Computed values

We ran DFT (PBEsol) on monoclinic magnesium hafnium zirconium oxide (Mg4HfZrO8) (C2/m, No. 12) and found that its cell volume is 327.7 Å³, its number of atoms in the cell is 28 and its volume per atom is 11.70 Å³.
We ran DFT (PBEsol) on monoclinic palladium platinum carbide (Pd5PtC2) (C2, No. 5) and found that its cell volume is 206.2 Å³ and its number of atoms in the cell is 16.
When tetragonal Ca-Mg-Cd compound CaMg2Cd2 (I4/mmm, No. 139) is calculated with hybrid DFT (HSE06), the cell volume is 263.1 Å³ and the number of atoms in the cell is 10.
We ran SevenNet-l3i5 (machine-learned potential) on orthorhombic Mn-Fe-Co compound Mn2FeCo (Pmmm, No. 47) (remark: doubtful: it relaxed to a cell whose proportions differ from the given one's by over 8%) and found that its cell volume (Z = 1) is 42.29 Å³ and its volume per atom is 10.57 Å³.
We ran SevenNet-0+D3(BJ) (machine-learned potential) on InGaAl4Se6 (Cm) and found that its cell volume (24 atoms) is 600.6 Å³.
When nickeline (NiAs) (P63/mmc) is calculated with revPBE, the cell volume (Z = 2) is 59.55 Å³.
When Hf4TiN5 (C2/m) is calculated with PET-OMAD-S (machine-learned potential), the cell volume is 220.1 Å³ and the number of formula units Z is 2.
We ran DFT (r2SCAN) on ScHf2N (P63/mmc) and found that its cell volume (Z = 2) is 141.4 Å³.
When orthorhombic lead mercury tin sulfide (Pb2HgSnS4) (Pmm2, No. 25) is calculated with DFT (PBEsol), the cell volume is 190.1 Å³ and the number of formula units Z is 1.
When monoclinic AgP2VSe6 (C2, No. 5) is calculated with PBE+D3(BJ), the cell volume (20 atoms) is 449.5 Å³.
When cubic Zn4TeS3 (P-43m, No. 215) is calculated with DFT (PBE), the cell volume is 178.5 Å³ and the number of atoms in the cell is 8.
We ran Hartree-Fock on tetragonal strontium zinc bismuth fluoride (SrZnBiF) (P4/nmm, No. 129) and found that its cell volume (Z = 2) is 201.8 Å³.
When CuBS2 (R3c) is calculated with r2SCAN+rVV10, the cell volume (hexagonal axes) is 1248 Å³, the number of atoms in the cell is 72 and the volume per atom is 17.34 Å³.
We ran r2SCAN+rVV10 on trigonal HfSeS (P-3m1, No. 164) and found that its cell volume (6 atoms) is 142.6 Å³.
When omega-Nb (P6/mmm) is calculated with DFT (PBE), the cell volume (3 atoms) is 55.45 Å³.
We ran DFT (PBEsol) on orthorhombic MoTi3C2Si2 (Pmm2, No. 25) and found that its cell volume (8 atoms) is 105.5 Å³ and its volume per atom is 13.19 Å³.
We ran MACE-MPA-0 (machine-learned potential) on triclinic AlInP6O18 (P1, No. 1) and found that its cell volume is 339.9 Å³ and its number of atoms in the cell is 26.
When monoclinic SnHg2STe2 (C2/m, No. 12) is calculated with DFT (r2SCAN), the cell volume is 663.8 Å³ and the number of formula units Z is 4.
When tetragonal Sr3Cu2Sc2O5S2 (I4/mmm, No. 139) is calculated with PBE0, the cell volume (28 atoms) is 430.4 Å³ and the volume per atom is 15.37 Å³.
When tetragonal Hf3SnSi4O16 (P-4m2, No. 115) is calculated with DFT (r2SCAN), the cell volume (Z = 1) is 257.8 Å³.
We ran HSE06+D3(BJ) on monoclinic niobium zirconium selenide (Nb2ZrSe6) (C2/m, No. 12) and found that its cell volume is 390.8 Å³ and its number of formula units Z is 2.
We ran r2SCAN+rVV10 on KLaSe4 (P4/nbm) and found that its cell volume (12 atoms) is 341.3 Å³.
When orthorhombic Zn6S3SeTe2 (Pmm2, No. 25) is calculated with Stillinger-Weber (force field), the cell volume (Z = 1) is 279.8 Å³.
We ran DFT (r2SCAN) on orthorhombic strontium calcium mercury fluoride (SrCaHgF6) (Imm2, No. 44) and found that its cell volume (18 atoms) is 263.0 Å³.